DFT results

CaGa₃Ge (Cm) was studied in r2SCAN, where its field gradient Vzz (Ca) equals 1.69 ×10²¹ V/m², its field gradient's asymmetry (Ca) equals 0.53, its quadrupole coupling size (Ca) equals 1.67 MHz, its highest NQR line (Ca) equals 0.348 MHz, its field gradient Vzz (Ge) equals 7.14 ×10²¹ V/m² and its field gradient's asymmetry (Ge) equals 0.42.
HgVSbCl6 (P312) was studied in r²SCAN+U+rVV10, where its field gradient Vzz (V) equals 7.02 ×10²¹ V/m², its field gradient's asymmetry (V) equals 0.00, its quadrupole coupling size (V) equals 8.83 MHz, its highest NQR line (V) equals 1.89 MHz, its field gradient Vzz (Sb) equals 2.28 ×10²¹ V/m² and its field gradient's asymmetry (Sb) equals 0.00.
Within r2SCAN, Ti₄TaPt₅ (P4/mmm) is found to have a volume of 15.5 Å³ per atom.
Within r²SCAN with HSE06 band edges, Sc vacancy in YScO3 (Pnma) (remark: further charges may be stable) is found to have a transition level above valence band (+1/-2) of 1.22 eV, a transition level below conduction band (+1/-2) of 5.11 eV, a transition level above valence band (-2/-3) of 1.39 eV and a transition level below conduction band (-2/-3) of 4.94 eV.
Within r²SCAN+D3, alpha-lithium iodate is found to have a lattice constant a of 5.438 Å and a lattice constant c of 5.063 Å. In the lab, it shows a = 5.48, c = 5.17 Å (E2_3).
K₃UNb₂O₉ (P3̄m1) was studied in r²SCAN+U, where its sizes of spin moments (with spin-orbit coupling, U) equals 0.83 μB and its net spin moment (with spin-orbit coupling) equals 0.94 μB per formula unit.
a Si₀.₅₃₁₂₅Ge₀.₄₆₈₇₅/Si₀.₂₅Ge₀.₇₅ heterostructure on a (110) Ge substrate was studied in HSE06 with spin–orbit coupling, where its electron barrier from the first layer into the second equals 0.126 eV, its hole barrier from the first layer into the second equals -0.164 eV, its calculated first layer's gap equals 0.889 eV and its calculated second layer's gap equals 0.850 eV.
The (11-20) surface of AgZn2Ga (R3m) (8.7 Å film) was studied in TM, where its calculated band gap equals 0.00 eV.
Pd₃TeS₃Se₂ (Cm) was studied in r²SCAN+D3(BJ), where its density equals 6.796 g/cm³, its mean distance to the nearest neighbour equals 2.474 Å, its lattice constant a equals 11.56 Å, its lattice constant b equals 3.710 Å, its lattice constant c equals 7.995 Å and its β of the conventional cell equals 92.93 °.
MgMnTe₂ (I4̄2d) (temperature: 300) was studied in Boltzmann equation in PET-OMat, on a structure that the potential relaxed and DFT didn't, where its share of the lattice thermal conductivity that is tunnelling between modes at 300 K by the Boltzmann equation in a learned potential equals 1.34 %, its share of the heat-carrying phonons' scattering that is by four-phonon collisions at 300 K by the Boltzmann equation in a learned potential equals 26.7 %, its free path beyond which half of the heat is carried at 300 K by the Boltzmann equation in a learned potential equals 296.5 nm, its lattice thermal conductivity along a at 300 K by the Boltzmann equation in a learned potential equals 10.43 W/(m K), its lattice thermal conductivity along b at 300 K by the Boltzmann equation in a learned potential equals 10.43 W/(m K) and its lattice thermal conductivity along c at 300 K by the Boltzmann equation in a learned potential equals 10.52 W/(m K).
CsRbHf4Zr4N10 (P-3m1) was studied in r2SCAN, where its shear modulus equals 26 GPa and its Young's modulus equals 67 GPa.
SmPdSn (Pnma) was studied in r2SCAN, where its elastic constant (C44) equals 44.7 GPa, its elastic constant (C55) equals 40.8 GPa and its elastic constant (C66) equals 38.7 GPa.
Sc5SnSe4 (I4/m) was studied in r2SCAN, where its elastic constant (C16) equals 22.2 GPa.
BeGeAsP (Cc) was studied in HSE06, where its calculated least direct gap equals 1.73 eV and its calculated band gap with spin-orbit coupling equals 1.33 eV.
Tl₂In₁₀Sn₃Te₁₉ (C2) was studied in HSE06, where its calculated band gap equals 1.53 eV.
Within r²SCAN+U+rVV10, CdMn₂Br₆ (C2/m) is found to have an energy above hull of 2 meV/atom and a density of 4.69 g/cm³.
magnesium hydroxyfluoride (Mg(OH)F) (P3̄m1) was studied in r²SCAN+rVV10, where its density equals 2.73 g/cm³, its energy above competing phases equals 73 meV/atom and its cohesive energy equals 4.55 eV/atom. When Mg(OH)F (phase not stated) is measured, the density is 2.743 g/cm³ (X-ray density, X-ray cell volume).
Within r2SCAN, Mg3B2N4 (I213) is found to have a volume of 12.6 Å³ per atom.
A Cl-on-O substitution in Sr₃Sc₂O₆ (I4/mmm) (Wyckoff position 4e (0, 0, 0.3), at the chemical potential limit most favorable to the defect) was studied in r²SCAN with HSE06 band edges (remark: further charges may be stable), where its formation energy with Fermi level at valence band top (charge +1) equals -1.85 eV and its formation energy with Fermi level at valence band top (charge 0) equals 1.29 eV.
In₆TeO₁₂ (R3̄) was studied in r2SCAN, where its highest phonon frequency equals 726 cm-1, its mean phonon frequency equals 345 cm-1, its Debye temperature of the mean phonon frequency equals 662 K, its widest phonon gap equals 13 cm-1, its zero point energy equals 64.2 meV/atom and its isochoric specific heat at 298 K equals 0.364 J/(g K).
Within HSE06, K₄Nb₂S₁₁ (Pca2₁) is found to have a calculated band gap of 2.28 eV.
CaGaO(BO₃) (Ccc2) was studied in r2SCAN (remark: signs depend on the cell's orientation), where its Pockels coefficient (r33) equals 1.17 pm/V, its Pockels coefficient (r23) equals -0.67 pm/V, its Pockels coefficient (r42) equals -0.60 pm/V, its Pockels coefficient (r13) equals -0.51 pm/V and its Pockels coefficient (r51) equals -0.49 pm/V.
Within r²SCAN with spin–orbit coupling, hole-type charge carriers in stannite Cu₂HgGeS₄ (remark: The undoped crystal's own electrons and holes change the coefficient by 10 μV/K or more up to 10¹⁹ per cm³ at 600 K and up to 10²⁰ at 900 K, and the second set's often at heavier doping and lower temperature too. Those values, of which some even have their sign reversed, hang on the gap, and on giving electrons and holes the same relaxation time. r2SCAN usually makes a gap too narrow. HSE06 gives these bands a gap of 1.09 eV) is found to have a Seebeck coefficient at 600 K (doping 1e+18 per cm³) of -90 μV/K, a Seebeck coefficient at 600 K (doping 1e+19 per cm³) of 408 μV/K, a Seebeck coefficient at 600 K (doping 1e+20 per cm³) of 302 μV/K and a Seebeck coefficient at 600 K (doping 1e+21 per cm³) of 134 μV/K.
Within r²SCAN+rVV10, fcc Cu(111) deposited on B2 SmRh(111) is found to have a work of separation of 3.27 J/m², a shortest distance across of 2.53 Å and a contact potential of 1.27 eV.